intermetallic Ca3Rh3Zn in #63
functional: r²SCAN
remark: metallic, and in good metals electrons carry most of the heat
Pugh ratio (K/G): 2.24
speed of longitudinal sound waves: 4.47 km/s
speed of sound (transverse waves): 2.36 km/s
average sound velocity: 2.64 km/s
T_Debye: 285 K
glass limit of κ_lat: 0.67 W m⁻¹ K⁻¹